| Crystal | Space group | System | Method | Result | lab value |
|---|---|---|---|---|---|
| SrMgSbF | P4/nmm | C_{Sb} defect | r2SCAN with HSE06 band edges | zero phonon line (hole capture at charge -1) 0.97 eV; relaxation energy (hole capture at charge -1) 0.44 eV; mean phonon energy (hole capture at charge -1) 31 meV; lower bound on the Huang Rhys factor (hole capture at charge -1) 14.1; classical barrier to nonradiative capture (hole capture at charge -1) 0.15 eV; emission peak if radiative (hole capture at charge -1) 0.52 eV | - |
| TaVCrRu | P4mm | - | DFT-r2SCAN | calculated band gap with spin-orbit coupling 0.00 eV | - |
| cubic Hf3N4 | I-43d | - | perturbation theory (r2SCAN) | electronic permittivity, as AMSET was given it 10.1 | - |
| monoclinic Cu₂SiS₃ | - | - | DFT-r2SCAN | shear modulus 39.5 GPa; Young's modulus 103 GPa; Poisson ratio 0.31; density 3.99 g/cm³; hydrostatic bulk modulus 88.5 GPa; universal anisotropy index 0.72 | density 3.63 g/cm³ (low-temperature) |
| TaNb₂Sb | P4₂/mmc | - | DFT-r2SCAN | field gradient Vzz (Ta) -7.07 ×10²¹ V/m²; field gradient's asymmetry (Ta) 0.00; quadrupole coupling size (Ta) 542 MHz; highest NQR line (Ta) 116 MHz; field gradient Vzz (Nb) 1.18 ×10²¹ V/m²; field gradient's asymmetry (Nb) 0.44 | - |
| Y₂Ni₃Al₅ | Cmc2₁ | - | DFT-r2SCAN | interband ε2 (3 eV) 12; interband ε2 (5 eV) 7.5 | - |
| K3CuSe2 | R-3c | - | r2SCAN+rVV10 | volume 33 Å³/atom | - |
| Sc₆Mg₂N | Fm-3m | - | DFT-r2SCAN | volume 21 Å³/atom | - |